Calculated properties

Calculations on La₃Pt₃As₄ [I4̄3d] with MACE-MPA-0 (machine-learned potential) yield a volume of the conventional unit cell (40 atoms) of 918.1 Å³ and a volume per atom of 22.95 Å³.
Calculations on TiPt₂Al [Fm3̄m] with BEEF-vdW yield a volume of the conventional unit cell of 249.9 Å³, a number of atoms in the cell of 16 and a volume per atom of 15.62 Å³.
Calculations on Si₄Ge₃Sn [P3m1] with GFN1-xTB (tight binding) yield a volume of the conventional unit cell of 191.0 Å³, a number of formula units Z of 1 and a volume per atom of 23.88 Å³.
With r2SCAN+rVV10, we obtain for ThTe₂I₂ [C2/m] a volume of the conventional unit cell (20 atoms) of 801.8 Å³.
Calculations on GaI3O9 [P63] with SevenNet-l3i5 (machine-learned potential) yield a volume of the conventional unit cell of 401.8 Å³ and a number of atoms in the cell of 26.
Calculations on 9R Cu with r2SCAN yield a volume of the conventional unit cell (hexagonal axes, 9 atoms) of 103.0 Å³.
With BLYP, we obtain for FePt2Ni [I4/mmm] a volume of the conventional unit cell of 115.7 Å³ and a number of atoms in the cell of 8.
Calculations on Mn₆O [P3̄1m] with CHGNet 0.3.0 (machine-learned potential) (remark: doubtful: it relaxed to a cell whose proportions differ from the given one's by over 8%) yield a volume of the conventional unit cell (7 atoms) of 71.93 Å³.
With r2SCAN, we obtain for Nb₂AlB₆ [P6/mmm] a volume of the conventional unit cell of 80.46 Å³ and a number of atoms in the cell of 9.
With r2SCAN, we obtain for Nb₄MoC₄ [I4/m] a volume of the conventional unit cell (18 atoms) of 216.9 Å³ and a volume per atom of 12.05 Å³.
With PET-OMat-S (machine-learned potential), we obtain for Co₄GeSi₃ [P2₁] a volume of the conventional unit cell of 180.1 Å³, a number of atoms in the cell of 16 and a volume per atom of 11.26 Å³.
Calculations on KNaAgCl₃ [P2₁/m] with r2SCAN+rVV10 yield a volume of the conventional unit cell of 300.6 Å³ and a number of formula units Z of 2.
Calculations on Au5In [P-6m2] with PBEsol yield a volume of the conventional unit cell of 106.8 Å³ and a number of atoms in the cell of 6.
With r2SCAN+rVV10, we obtain for Tb₂Se₃ [Fddd] a volume of the conventional unit cell (Z = 16) of 2310 Å³.
Calculations on rock-salt InN [Fm3̄m] with r2SCAN yield a volume of the conventional unit cell (Z = 4) of 101.3 Å³.
Calculations on NbZrAl₄ [F4̄3m] with r2SCAN yield a volume of the conventional unit cell (24 atoms) of 398.2 Å³.
Calculations on Li₃TlCl₆ [R3] with r2SCAN yield a volume of the conventional unit cell (hexagonal axes) of 637.5 Å³, a number of atoms in the cell of 30 and a volume per atom of 21.25 Å³.
With r2SCAN, we obtain for WRu₅Si₄ [P4/mmm] a volume of the conventional unit cell (10 atoms) of 127.9 Å³.
With r2SCAN, we obtain for Ni2FeAl [Fm-3m] a volume of the conventional unit cell of 185.6 Å³ and a number of formula units Z of 4.
With r2SCAN, we obtain for ilmenite-type LiTaO₃ a volume of the conventional unit cell (hexagonal axes) of 335.1 Å³ and a number of atoms in the cell of 30.
With r2SCAN+rVV10, we obtain for Hg₃Mn₂Te₂Cl₆ [P3̄m1] a volume of the conventional unit cell (13 atoms) of 367.4 Å³ and a volume per atom of 28.26 Å³.
Calculations on Na₂MgH₄ [I4/mmm] with SCAN0 (remark: doubtful: the cell isn't fully relaxed) yield a volume of the conventional unit cell of 167.9 Å³ and a number of formula units Z of 2.
Calculations on ZrTa₃Ru₄ [Pmmm] with r2SCAN yield a volume of the conventional unit cell (Z = 1) of 129.1 Å³.
With PBE, we obtain for InBP₂ [R3m] a volume of the conventional unit cell (hexagonal axes, Z = 3) of 223.6 Å³.
With r2SCAN+SOC, we obtain for HfNbC₂ [P6̄m2] a volume of the conventional unit cell of 55.49 Å³, a number of formula units Z of 1 and a volume per atom of 13.87 Å³.
With PET-MAD-S 1.6 (machine-learned potential), we obtain for Au4SrAs2 [R-3m] a volume of the conventional unit cell (hexagonal axes, 21 atoms) of 443.6 Å³ and a volume per atom of 21.12 Å³.
Calculations on C12H28N4O2P2 [P-1] with r2SCAN+rVV10 yield a volume of the conventional unit cell (48 atoms) of 406.1 Å³ and a volume per atom of 8.460 Å³.
With HSE06, we obtain for RbBC [P6₃/mmc] a volume of the conventional unit cell (Z = 2) of 76.40 Å³ and a volume per atom of 12.73 Å³.
With r2SCAN+rVV10, we obtain for Cs₂MgSiTe₄ [I4̄2m] a volume of the conventional unit cell (Z = 2) of 595.8 Å³.
With PBEsol, we obtain for SnZnTe₂ [I4/mcm] a volume of the conventional unit cell of 417.1 Å³ and a number of formula units Z of 4.
With EAM (force field), we obtain for Al a volume of the conventional unit cell of 66.43 Å³ and a number of atoms in the cell of 4.
With PBEsol, we obtain for TaZnAl₂ [I4/mmm] a volume of the conventional unit cell (Z = 2) of 123.9 Å³.